Compound  Symmetry  Case  Method  Remark  Result  observed
Hf₂Cu₂Al  P4/mbm  -  r²SCAN  -  V_zz(Hf) -20.8 ×10²¹ V/m²; asymmetry parameter η of the Hf EFG tensor 0.59; unsigned quadrupole coupling constant (QCC) of Hf 1693 MHz; highest ν_NQR(Hf) 349 MHz; V_zz(Cu) 2.08 ×10²¹ V/m²; asymmetry parameter η of the Cu EFG tensor 0.34  -
Rb3Ce2BiSe6  C2/m  -  r2SCAN+rVV10  -  bulk/shear modulus ratio 1.76; P-wave velocity V_P 3.55 km/s; sound velocity v_T (shear mode) 2.02 km/s; mean acoustic wave velocity 2.24 km/s; Debye temperature 209 K; minimal lattice thermal conductivity (k_min) 0.41 W m-1 K-1  -
NiGa2S4  C2/m  -4.5% uniaxial strain along [010]  optB88-vdW+U  -  highest spin moment of any atom 1.569 μ_B  -
Y₅Se₄S  R3̄m  spin-orbit: if heavy  r²SCAN  -  ρ(300 K) for 8 nm × 8 nm wire (r2SCAN, SOC-corrected where applicable) 60.6 uOhm cm  -
Y₆Ni₂Bi  Immm  -  r²SCAN  -  Y 4d projected DOS at the Fermi level (states/eV per Y atom) 0.90; Ni 3d projected DOS at the Fermi level (states/eV per Ni atom) 0.37; Bi 6s projected DOS at the Fermi level (states/eV per Bi atom) 0.045; Bi 6p projected DOS at the Fermi level (states/eV per Bi atom) 0.21  -
K₂SrNb₆F₁₈  R3̄  -  r2SCAN + SOC  -  valence-band spin splitting 0.00 meV; spin-splitting parameter α of the valence band 0.00 eV Å; CB spin splitting 0.00 meV; conduction-band spin-splitting coefficient α 0.00 eV Å  -
theta-Al₂O₃  C2/m  -  r²SCAN  -  bulk/shear modulus ratio 1.81; P-wave velocity V_P 9.92 km/s; sound velocity v_T (shear mode) 5.60 km/s; mean acoustic wave velocity 6.23 km/s; Debye temperature 880 K; minimal lattice thermal conductivity (k_min) 2.6 W m-1 K-1  Al2O3 (R-3c): longitudinal speed of sound = 10700 m/s (ceramic, 293 K, 99.8% Al2O3, 0.2% MgO, 96% dense), transverse speed of sound = 6.373 km/s (polycrystal, Lucalox); Al2O3 (corundum, R-3c): Debye temperature = 1034 K
Na3Cd2AsO6  C2/m  V on Cd's site  r2SCAN with HSE06 band edges  -  triple donor level (3+/2+) below E_c 2.50 eV; double donor level (2+/+) above E_v 1.32 eV; double donor level (2+/+) below E_c 1.64 eV; donor level (+/0) above E_v 2.50 eV; donor level (+/0) below E_c 0.47 eV  -
VWO2  R-3m  -  SevenNet-l3i5 (machine-learned potential)  -  lowest optical phonon frequency at Γ (imaginary shown as negative) 169.1 cm^-1  -
Dion–Jacobson RbPb₂Nb₃O₁₀  -  -  r²SCAN  -  effective mass of conduction electrons within the a–b plane 0.31 mₑ  -
TlSbO2  C2/c  -  r2SCAN+rVV10  -  energy above the ground-state hull 10 meV/atom; cohesion energy 3.93 eV/atom; calculated density 7.47 g cm⁻³; spin-orbit-corrected formation energy per atom -1.169 eV/atom  -
Na₃Gd₂(BO₃)₃  Amm2  -  r²SCAN  -  average volume per atom 11.4 Å3/atom  -
η-Ti₄Ni₂O  -  -  rev-vdW-DF2  -  elastic stiffness constant C33 267 GPa; elastic stiffness constant C44 67.0 GPa; elastic stiffness constant C66 67.0 GPa  -
MgMn2Cl6  C2/m  neutral Mg vacancy, 36-atom cell  optB88-vdW  not the ground state  calculated largest eigenvalue gap in the neighborhood of the Fermi level 0.762 eV; calculated energy gap between occupied and unoccupied states 0.134 eV  -
LiBa3SbO6  R-3c  -  r²SCAN  -  V_zz(O) 7.06 ×10²¹ V/m²; asymmetry parameter η of the O EFG tensor 0.04; unsigned quadrupole coupling constant (QCC) of O 4.37 MHz; highest ν_NQR(O) 1.31 MHz  -
MgTe(101̄0)/Ca₄P₂O(001) interface  -  -  r2SCAN+rVV10 with HSE06 band edges  -  valence band lineup (MgTe measured from Ca₄P₂O) -0.75 eV; conduction band lineup (MgTe measured from Ca₄P₂O) 0.32 eV  -
La₂Fe₂I  P6₃/mmc  (0001) facet, half a plane of I termination above La  r2SCAN+rVV10  -  outward displacement of the outermost I atoms relative to the slab centre -0.15 Å  -
Ga2AlN3  Imm2  at 600 K  r²SCAN  -  a-axis lattice thermal conductivity 61 W m-1 K-1; lattice contribution to the b-axis thermal conductivity 45 W m-1 K-1; lattice thermal conductivity along the c axis 46 W m-1 K-1  -
MgSe(100)/Li₃Sb(110) interface  -  -  r2SCAN+rVV10 with HSE06 band edges  -  valence band lineup (MgSe measured from Li₃Sb) -1.63 eV; conduction band lineup (MgSe measured from Li₃Sb) -0.126 eV  -
SrAg₅(0001)/CaF₂(111) interface  -  -  r2SCAN+rVV10  -  shortest distance across the interface 2.42 Å; interfacial dipole shift 0.91 eV  -
CsCuUS₄  P2₁/m  -  r2SCAN+rVV10  -  N(E_F) including spin-orbit coupling 0.27 per eV per atom  -
Tl2TeCl6  Fm-3m  -  r2SCAN+rVV10  -  energy above the ground-state hull 0.0 meV/atom; cohesion energy 2.71 eV/atom; calculated density 4.97 g cm⁻³; spin-orbit-corrected formation energy per atom -0.980 eV/atom  -
Mg₂HgZn₂Se₅  I4̄m2  -  r2SCAN+rVV10  -  in-plane (ab) hole effective mass 0.64 mₑ; hole effective mass along c 10 mₑ  -
C20H36BrCuN4  I-4m2  -  r2SCAN+rVV10  -  energy above the ground-state hull 157 meV/atom; cohesion energy 4.33 eV/atom; calculated density 1.26 g cm⁻³  -